Sb₂Te₃ (space group No. 12); r2SCAN + SOC (remark: The undoped crystal's own electrons and holes change the coefficient by 10 μV/K or more up to 10¹⁹ per cm³ at 600 K and up to 10²⁰ at 900 K, and the second set's often at heavier doping and lower temperature too. Those values, of which some even have their sign reversed, hang on the gap, and on giving electrons and holes the same relaxation time. r2SCAN usually makes a gap too narrow. HSE06 gives these bands a gap of 0.38 eV); intrinsic Seebeck coefficient along the direction of highest electrical conductivity at 300 K: 36 μV K⁻¹; intrinsic Seebeck coefficient along the direction of highest electrical conductivity at 600 K: -13 μV K⁻¹; intrinsic Seebeck coefficient along the direction of highest electrical conductivity at 900 K: -28 μV K⁻¹; S (undoped, second-best conducting axis, 300 K): 102 μV K⁻¹; S (undoped, second-best conducting axis, 600 K): -30 μV K⁻¹; S (undoped, second-best conducting axis, 900 K): -90 μV K⁻¹
SrZrO₃(110) (Pm3̄m) on GaAs(110) (F4̄3m); r2SCAN+rVV10 with HSE06 band edges; valence band lineup (SrZrO₃ measured from GaAs): -3.16 eV; conduction band lineup (SrZrO₃ measured from GaAs): 0.38 eV
MgIn2O4 (space group Imma); r2SCAN; electron band mass: 0.25 m₀
C₃H₆S₄ (space group No. 14); HSE06; computed electronic band gap: 3.87 eV
LiMg4Os2H13 (space group P63/mmc), Al on Mg's site, site 4e at 0 0 0.15, in equilibrium with the phases into which the crystal would decompose; r2SCAN with HSE06 band edges (remark: further charges may be stable); ΔEf(q = +1) with the Fermi energy at the VBM: -0.82 eV
Ta₃W₂Mo (space group No. 65), neutral point defect Ta_W (site 2 of 3), 36-atom simulation cell; r2SCAN; density of electronic states g(E) within roughly 0.4 eV on either side of the Fermi level: 0.753 states/eV per atom
SrGeNb₂O₈ (space group No. 12); HSE06+BSE; binding energy of the first direct exciton: 1.445 eV; lowest bright exciton energy: 4.416 eV; real part of the complex refractive index at 589 nm with excitonic effects: 1.888
anatase TiO₂, v_O-mediated N_O diffusion, +1 charge state; HSE06 (remark: The lowest form's or the saddle's largest moves, in the smaller cell and then in HSE06, add up to over 0.8 Å, so HSE06's value is less sure; this method missed its lab check); migration energy Em parallel to [0 1 0]: 1.80 eV
PtPd₅(112̄0) surface (space group No. 187), d_slab = 8.2 Å; r2SCAN+SOC; density of electronic states g(E) within roughly 0.2 eV on either side of the Fermi level: 2.098 states/eV per atom
amorphous hafnium-silicon-oxygen (16.7 at.% Hf, 16.7 at.% Si and 66.7 at.% O), point defect Lu_Hf; HSE06 (remark: this method missed its lab check; a learned potential made the glass; only 3 of 6 sites gave a value); σ[ε_vert(0→-1) − E_VBM] over sites: 0.52 eV
Zr₂IrCu (space group No. 26); r2SCAN; imaginary dielectric function ε2 (interband only) at 0.5 eV: 91; imaginary dielectric function ε2 (interband only) at 0.75 eV: 47; imaginary dielectric function ε2 (interband only) at 1 eV: 37; imaginary dielectric function ε2 (interband only) at 1.25 eV: 30; imaginary dielectric function ε2 (interband only) at 1.5 eV: 28; imaginary dielectric function ε2 (interband only) at 2 eV: 22
Ca₅RhAg₄ (space group No. 123); r2SCAN; formation energy from the elements: -0.29 eV atom⁻¹
amorphous Co₀.₇₇P₀.₂₃; r2SCAN (remark: a learned potential made the glass); specific heat capacity in the harmonic approximation at 500 K: 0.456 J/(g K); specific heat capacity in the harmonic approximation at 600 K: 0.462 J/(g K)
2H-WSe₂ (space group No. 194), point defect O_Se, under the most favorable growth conditions for the defect; r2SCAN+rVV10 with HSE06 band edges; ΔEf(q = 0) with the Fermi energy at the VBM: 0.67 eV
AlAs/GaAs on AlP0.75Sb0.25(001); HSE06 + SOC; conduction band lineup (GaAs measured from AlAs): -0.0475 eV; valence band lineup (AlAs measured from GaAs): -0.591 eV; computed band gap Eg of AlAs: 1.95 eV; computed band gap Eg of GaAs: 1.32 eV; vs lab value: the interface of AlAs with GaAs: valence band offset 0.45 eV (in size, hole density versus spacer); the interface of GaAs with AlAs: conduction band offset 0.29 eV (AlAs's edge is the higher, 300 K)
LaYAl₂O₆ (space group No. 164); HSE06; formation energy from the elements: -3.31 eV atom⁻¹
PbZrO₃(100) (Pbam) on HfO₂(111) (P2₁/c); r2SCAN+rVV10 with HSE06 band edges; valence band lineup (PbZrO₃ measured from HfO₂): 2.33 eV; conduction band lineup (PbZrO₃ measured from HfO₂): 0.20 eV
Y₂Cu₂Ga(1 0 0) surface (space group No. 71), d_slab = 8.2 Å; BEEF-vdW; density of electronic states g(E) within roughly 0.2 eV on either side of the Fermi level: 0.917 states/eV per atom
CaBi2O4 (space group C2/m), (001) surface, 12.2 Å film; LDA; surface electron affinity (EA): 3.83 eV
C14H20N2NaO2P (space group Cc); r2SCAN+rVV10; formation energy from the elements: -0.20 eV atom⁻¹
Ba₂MgIn₃ (space group No. 8), +1.5% (001) biaxial strain; r2SCAN; lowest zone-center optical phonon frequency (negative if imaginary): 55.82 cm^-1
Be₂CuGaS₄ (space group No. 121); HSE12s; mean atomic volume: 16.4 Å^3/atom
Sc₄Hf₃ZrFe₁₆ (space group No. 215); r2SCAN; site magnetic moment (max.): 2.49 μB; saturation magnetization: 0.94 T; spin polarization ratio at the Fermi energy (absolute value): 6 %; ferromagnetic stabilization energy relative to the lowest competing magnetic order: 190 meV per magnetic atom
VMo₃ (space group No. 71); r2SCAN; intrinsic resistivity at 300 K: 4.9 μΩ-cm